DFT results

CaY$_5$Al$_3$ (space group P6$_3$/mcm) / r2SCAN meta-GGA / incompressibility: 53 GPa
LaBiZnO$_4$ (space group P2$_1$2$_1$2$_1$), without spin polarization / r²SCAN+rVV10 / crystal density: 7.44 g/cc / crystal binding energy relative to isolated atoms: 5.11 eV per atom
SrAg$_2$FeF$_8$ (space group P2/m) / r²SCAN+U shifted to the HSE06 gap / calculated onset–gap separation (E$_{onset}$ − E$_{gap}$): 0.00 eV / direct optical absorption onset E$_{onset}$ at 10 μm⁻¹: 0.88 eV / α at 589 nm (direct transitions only): 1.2 per μm
SnAtBr (space group Pnma) / r²SCAN+rVV10 / electric field gradient V$_{zz}$ at Sn: -6.29 ×10²¹ V/m² / electric field gradient asymmetry η at the tin nucleus: 0.71 / electric field gradient V$_{zz}$ at At: -74.5 ×10²¹ V/m² / electric field gradient asymmetry η at the astatine nucleus: 0.01 / electric field gradient V$_{zz}$ at Br: 15.9 ×10²¹ V/m² / electric field gradient asymmetry η at the bromine nucleus: 0.17
VSeCl (space group C2/m) / r²SCAN+rVV10 / in-plane hole effective mass m*$_h$,∥: 4.7 mₑ / valence band DOS mass: 4.1 mₑ / valence-band effective DOS at 300 K: 2e+20 per cm³ / splitting between the top valence band and the next same-spin band: 0.21 eV / E$_{VBM}$ − E$_{VBM}$(opposite spin): 0.96 eV
Sr$_9$Ge$_3$N$_2$ (space group P$\bar{3}$m1) / r2SCAN meta-GGA / density of states at the Fermi energy: 0.47 per eV per atom
thallium tantalum selenide (space group I$\bar{4}$3m), p-type conduction / HSE06+SOC / peak τ-scaled power factor σS²/τ at 300 K: 30 ×10¹⁰ W/(m K² s) / peak τ-scaled power factor σS²/τ at 600 K: 51 ×10¹⁰ W/(m K² s) / peak τ-scaled power factor σS²/τ at 900 K: 65 ×10¹⁰ W/(m K² s)
Zr$_3$SiO$_8$ (space group I$\bar{4}$2m), F atom occupying an O lattice site, Wyckoff 8i, x = 0.19, y = 0.19, z = 0.16, growth conditions giving the defect its lowest formation energy / r²SCAN with HSE06 band edges (remark: further charges may be stable) / energy of defect formation with the Fermi level at the gap centre: -0.88 eV
K3SbO4 (space group P-43n), -4.5% biaxial strain in the (001) plane / HSE06 hybrid DFT / V/N: 20 Å^3/atom
Ti5NbIr2 (space group P-4m2) / r2SCAN meta-GGA / second-order elastic constant C$_{11}$: 292 GPa / second-order elastic constant C$_{12}$: 116 GPa / second-order elastic constant C$_{13}$: 142 GPa / second-order elastic constant C$_{33}$: 301 GPa / second-order elastic constant C$_{44}$: 40.3 GPa / second-order elastic constant C$_{66}$: 36.5 GPa
La$_2$Au$_4$InAl$_3$ (space group P$\bar{4}$m2) / r2SCAN meta-GGA / plasma frequency ω$_p$: 4.85 eV / RMS Fermi velocity: 5.94 ×10⁵ m/s / product of electrical resistivity ρ and carrier mean free path λ: 13.3 ×10⁻¹⁶ Ω m² / ħω_p,min: 3.59 eV / maximum plasma energy ħω_p: 5.36 eV / ρλ product along the best axis: 11.1 ×10⁻¹⁶ Ω m²
HfCo$_2$Bi (space group P6$_3$/mmc) / r²SCAN+rVV10 / crystal density: 12.67 g/cc / energy relative to competing phases: 189 meV per atom / crystal binding energy relative to isolated atoms: 4.87 eV per atom / total density of states (TDOS) at E$_F$: 0.40 per eV per atom